Simulation summary

KIrSe2 [R-3m] (on the lattice of KIrS2) was studied in LMBJ, where its hole effective mass (harmonic mean over directions) equals 0.808 mₑ.

triclinic C20H20Cu5N6O14 [P-1, no. 2] was studied in r²SCAN+rVV10, where its intralayer electron effective mass equals 23 mₑ, its electron effective mass mn* (density of states) equals 8.4 mₑ, its CB effective density of states at room temperature equals 6.1e+20 cm^-3, its energy of the next same-spin conduction band above the lowest conduction band equals 0.06 eV, its opposite-spin CB edge relative to the overall CB minimum equals 0.46 eV and its m*_DOS,h equals 15 mₑ.

hexagonal Hf4GeC2P [P-6m2, no. 187] was studied in r²SCAN, where its calculated energy gap including spin-orbit interaction equals 0.00 eV.

Within r²SCAN, cubic ordered CsHg0.5Cd0.5F3 [Fm-3m, no. 225] is found to have an E_hull of 1 meV/atom, an atomisation energy per atom of 3.28 eV per atom, a ρ_calc of 6.19 g/cm^3 and a ΔEf with SOC of -2.459 eV per atom.